DFT results

In2PBi (I-42d)
functional: LDA
unit-cell volume (16 atoms): 481.3 Å³
volume per atom: 30.08 Å³

Ir3Mo3Ge2Si (P-6)
functional: PBEsol
unit cell volume (9 atoms): 131.4 Å³

CoPd5 (Cmmm)
functional: PET-OMat-S (machine-learned potential)
volume of the unit cell: 176.5 Å³
number of formula units Z: 2

Hf2Ni6B (Fm-3m)
functional: PBEsol
volume of the conventional unit cell (36 atoms): 427.4 Å³
volume per atom: 11.87 Å³

NaAuZn2Sn (I4mm)
functional: r²SCAN+SOC
conventional cell volume: 205.6 Å³
number of formula units Z: 2
volume per atom: 20.56 Å³

Al3Ga5P8 (Amm2)
functional: PET-OMAD-S (machine-learned potential)
volume of the unit cell: 647.7 Å³
number of atoms in the cell: 32
volume per atom: 20.24 Å³

K2MgGeCl6 (R-3)
functional: r²SCAN+SOC
conventional cell volume (hexagonal axes): 780.6 Å³
number of formula units Z: 3

PdNi2Pt2 (Cm)
functional: PBEsol
unit cell volume (10 atoms): 132.2 Å³

SnZnK2SeTe3 (Cm)
functional: MACE-MPA-0 (machine-learned potential)
unit cell volume (Z = 2): 591.0 Å³
volume per atom: 36.93 Å³

GaWI6 (F-43m)
functional: PBEsol+SOC
unit-cell volume: 1256 Å³
number of formula units Z: 4

AgSbTe2 (Cmmm)
functional: r2SCAN
unit cell volume: 223.0 Å³
number of formula units Z: 2

ZrSi2 (Cmcm)
functional: TPSS
unit-cell volume: 198.3 Å³
number of formula units Z: 4

Ga2Pt2ZrSr (P-3m1)
functional: r2SCAN
unit cell volume (6 atoms): 125.1 Å³

Pd3Si (R-3c)
functional: r2SCAN
unit cell volume (hexagonal axes, 24 atoms): 345.1 Å³
volume per atom: 14.38 Å³

ScRb3Br6 (Fm-3m)
functional: r²SCAN+rVV10
unit-cell volume (40 atoms): 1540 Å³

RhV (P4/mmm)
functional: r2SCAN
conventional cell volume: 26.79 Å³
number of atoms in the cell: 2
volume per atom: 13.40 Å³

Al2AgTi (P4/mmm)
functional: OFR2
unit-cell volume (4 atoms): 63.43 Å³

RuBa (P63/mmc)
functional: r2SCAN
volume of the conventional unit cell: 119.0 Å³
number of atoms in the cell: 4

La3In5O12 (Ia-3d)
functional: HSE06+D3
volume of the unit cell: 2318 Å³
number of atoms in the cell: 160

Al4CoFe9 (R-3m)
functional: r2SCAN
unit-cell volume (hexagonal axes, Z = 3): 508.6 Å³

GaRu2V2 (Cmcm)
functional: r2SCAN
unit cell volume: 267.1 Å³
number of atoms in the cell: 20
volume per atom: 13.36 Å³

SrLa2InN (P4/mmm)
functional: r²SCAN+rVV10
cell volume (Z = 1): 136.7 Å³

OsLaSi3 (I4mm)
functional: HSEsol+SOC
unit cell volume (10 atoms): 178.4 Å³
volume per atom: 17.84 Å³

CrAu2TlF6 (Fm-3m)
functional: PBE+U
cell volume V: 684.8 Å³
number of formula units Z: 4
volume per atom: 17.12 Å³

Cs2PtCl2Br2 (Pmm2)
functional: PBEsol
conventional cell volume (Z = 1): 266.4 Å³

BaCoSi2 (Pmmn)
functional: r2SCAN
cell volume V (Z = 2): 161.8 Å³

RhAgCdH6 (F-43m)
functional: PET-OMAD-S (machine-learned potential)
cell volume: 306.5 Å³
number of atoms in the cell: 36

wurtzite InAs (P63mc)
functional: GFN1-xTB (tight binding)
unit-cell volume (4 atoms): 112.4 Å³

GaAuGeSe4 (I-4)
functional: vdW-DF-C09
cell volume: 349.7 Å³
number of formula units Z: 2

Ga3Sr2Si4 (C2/m)
functional: r2SCAN
volume of the conventional unit cell: 816.1 Å³
number of atoms in the cell: 36

RhNb (P2/m)
functional: SCAN
cell volume (6 atoms): 93.12 Å³
volume per atom: 15.52 Å³

Zn2RhTa (P4mm)
functional: r²SCAN+SOC
unit cell volume (4 atoms): 59.05 Å³
volume per atom: 14.76 Å³